| Crystal | Space group | System | Functional | Remark | Result |
|---|---|---|---|---|---|
| ErCrCoSi2 | P4/mmm | - | DFT (r2SCAN) | - | shear modulus 89 GPa; Young's modulus 217 GPa |
| Sr4Cu2Al3 | C2/m | - | DFT (r2SCAN) | - | shear modulus 15.9 GPa; Young's modulus 40.3 GPa; Poisson's ratio ν 0.27; D_calc 3.65 g/cm³; inverse volume compressibility 28.3 GPa; elastic anisotropy (universal index) 1.4 |
| ZnInGaO4 | R3m | Ag atom occupying an In lattice site | hybrid DFT (HSE06) | - | ZPL energy for hole capture by the -1 charge state 1.80 eV; Franck-Condon shift d_FC for capture of a hole by a center of charge -1 0.87 eV; average phonon energy ⟨ħω⟩ for hole trapping at a defect of charge -1 43 meV; Huang–Rhys factor S (lower bound, hole capture, q = -1) 20.3; classical hole capture barrier from the configuration coordinate diagram (initial charge -1) 0.25 eV; luminescence band maximum for radiative capture of a hole by the defect with charge -1 0.93 eV |
| AcWO4F | C2/m | - | DFT (r2SCAN) | - | energy separation between the two highest valence bands 0.09 eV |
| Na3CuCl6 | R-3m | - | r²SCAN+rVV10 | - | density-of-states mass of conduction electrons 2.9 mₑ; N_C (300 K) 1.3e+20 cm^-3; energy separation to the next conduction band of the same spin 0.18 eV; hole mass 1.1 mₑ; effective hole mass for density of states calculations 2.4 mₑ; N_V (300 K) 9.3e+19 cm^-3 |
| Au2ZnAl | Cm | - | DFT (r2SCAN) | - | absorption cross section per particle volume (C_abs/V) for a small sphere immersed in water, 400 to 700 nm 13 μm²/μm³; absorption cross section per particle volume (C_abs/V) for a small sphere immersed in water, 700 to 1350 nm 2.8 μm²/μm³ |
| NaHf2(AsO4)3 | R-3c | Si on As's site | hybrid DFT (HSE06) | further charges may be stable | acceptor ionization energy (0/-1) 1.08 eV; E_CBM - E(0/-1) 5.12 eV |
| SrCuF4 | I4/mcm | - | r²SCAN+U | - | total magnetic moment per atom 0.00 μB/atom |
| 8H hexagonal perovskite Ba2CrTaO6 | - | - | DFT (r2SCAN) | - | average on-site plus induced spin moment μ_s per Cr 2.9 Bohr magnetons |
| La3Pt4Cu2 | C2/m | - | DFT (r2SCAN) | - | mean atoms-in-molecules (AIM) charge on La 1.67 e; mean atoms-in-molecules (AIM) charge on Pt -1.17 e; mean atoms-in-molecules (AIM) charge on Cu -0.16 e |
| V2CoIr2CuAl2 | P-4m2 | - | DFT (r2SCAN) | - | formation enthalpy -0.58 eV/atom |
| ordered W0.375Mo0.625 | Im-3m | - | PET-OMat-S (machine-learned potential) | - | V/N 15.9 Å3/atom |
| Ba2CrSbO6 | Fm-3m | - | PBE0 | - | lowest q = 0 optical phonon frequency ν_opt (minus sign if imaginary) 132.0 1/cm |
| KBe2F5 | C2 | - | DFT (r2SCAN) | - | absolute value of eQV_zz/h at the beryllium nucleus 0.479 MHz; Be NQR frequency ν_NQR (highest line) 0.240 MHz |
| Mn2FeSn3 | Cmmm | - | PBEsol+DMFT | - | largest screened d-shell local moment in the paramagnetic phase 2.437 Bohr magnetons; largest instantaneous d-shell moment m_inst 2.878 Bohr magnetons |
| Ni5IrZn6 | Cmmm | - | DFT (r2SCAN) | - | orbital-resolved DOS at E_F for Ni 3d (eV⁻¹ per Ni atom) 0.58; orbital-resolved DOS at E_F for Ir 5d (eV⁻¹ per Ir atom) 0.34; orbital-resolved DOS at E_F for Zn 3d (eV⁻¹ per Zn atom) 0.011 |
| Tl2PbPaBr8 | P2/m | - | r²SCAN+rVV10 | - | electron effective mass at 5° from [10−1] 10 mₑ; electron m* (∥ b) 17 mₑ; electron effective mass at 14° from [101] 31 mₑ |
| Ca2Ir3Ge5 | Ibam | - | DFT (r2SCAN) | - | density of states at the Fermi energy including spin-orbit interaction 0.35 per eV per atom |
| MgMnSnO4 | Imma | - | r²SCAN+U | - | K/G 2.29; longitudinal elastic wave velocity (v_l) 6.66 km/s; speed of sound (transverse waves) 3.50 km/s; Debye sound velocity v_D 3.91 km/s; Debye temperature 507 K; theoretical minimum κ_L 1.4 W/mK |
| Th3Al2C2 | I4/mmm | - | DFT (r2SCAN) | - | n(Th 6d) per atom summed over filled states 2.6; E_F-referenced center of mass of the occupied Th 6d partial DOS -2.38 eV; n(Th 5f) per atom summed over filled states 0.5; E_F-referenced center of mass of the occupied Th 5f partial DOS -1.47 eV; n(Al 3p) per atom summed over filled states 1.8; E_F-referenced center of mass of the occupied Al 3p partial DOS -2.15 eV |
| NiRh4Al5 | P4/mmm | - | DFT (r2SCAN) | - | shear modulus 104 GPa; Young's modulus 267 GPa; Poisson's ratio ν 0.29; D_calc 7.77 g/cm³; inverse volume compressibility 207 GPa; elastic anisotropy (universal index) 0.27 |
| La2Au2Ga3 | C2/m | - | DFT (r2SCAN) | - | absorptive part of the interband relative permittivity at 3 eV 11; absorptive part of the interband relative permittivity at 5 eV 7.5 |
| Mg7Si2O8(OH)6 | P63 | at 300 K | DFT (r2SCAN) | - | phonon frequency below which 50% of the heat is carried for a grain size of 100 nm 98 1/cm; phonon frequency below which 90% of the heat is carried for a grain size of 100 nm 171 1/cm |
| P-4m2 AlGaAs2(100) [zincblende (110)] on I-42d ZnSiAs2(110) | - | - | r²SCAN+rVV10 with dielectric-dependent hybrid r²SCAN band edges | not checked against measurements | barrier height for holes going from AlGaAs2 to ZnSiAs2 -0.15 eV; barrier height for electrons going from ZnSiAs2 to AlGaAs2 -0.06 eV |
| CaNb2O6 | Pbam | free carriers (electrons) | r²SCAN with spin–orbit coupling | - | thermopower at 900 K for a doping level of 1e+18 cm⁻³ -648 μV K⁻¹; thermopower at 900 K for a doping level of 1e+19 cm⁻³ -450 μV K⁻¹; thermopower at 900 K for a doping level of 1e+20 cm⁻³ -257 μV K⁻¹; thermopower at 900 K for a doping level of 1e+21 cm⁻³ -96 μV K⁻¹ |
| Fm-3m Cu(111) on Pnma SnS(100) | - | - | r²SCAN+rVV10 | - | shortest film–substrate distance 2.55 Å; interface dipole potential step ΔV 0.888 eV |
| HfO(CO3) | P-1 | - | r²SCAN+rVV10 | - | D_calc 6.64 g/cm³; signed distance to the hull of all other phases (positive above) 216 meV atom⁻¹; cohesive energy per atom 6.71 eV/atom |
| Sr2GaNbO6 | Fm-3m | - | DFT (r2SCAN) | - | shear modulus 102 GPa; Young's modulus 257 GPa; Poisson's ratio ν 0.26; D_calc 5.86 g/cm³; inverse volume compressibility 180 GPa; elastic anisotropy (universal index) 0.04 |
| largely disordered CuZr/a-HfO2 interface, interfacial oxygen 7 nm⁻² | - | - | r²SCAN with HSE06 band edges | a learned potential made the glass; doubtful | p-type barrier height 4.204 eV |
| Na4Zr5O12 | P-3m1 | - | DFT (r2SCAN) | - | mean atoms-in-molecules (AIM) charge on Na 0.90 e; mean atoms-in-molecules (AIM) charge on Zr 2.63 e; mean atoms-in-molecules (AIM) charge on O -1.39 e |
| RbCuHfSe2S | Cmcm | - | r²SCAN shifted to the HSE06 gap | - | long-wavelength refractive index 2.67; ε_inf 7.12; RI at 589 nm 2.97; birefringence Δn at long wavelengths 0.430; Δn at 589 nm 0.511; threshold energy for direct absorption of 1 per micrometer 1.40 eV |
| HfZr2Ir3 | Immm | - | DFT (r2SCAN) | - | mean Hf Bader volume 11.6 Å³; mean Zr Bader volume 13.2 Å³; mean Ir Bader volume 23.5 Å³ |